## ZnCd2MgTe4 (110) surface (#82)
r2SCAN+rVV10 results
surface energy: 0.4 J/m²

## H6B8O15 (100) surface (#39)
r2SCAN+rVV10 results
surface energy: 0.5 J/m²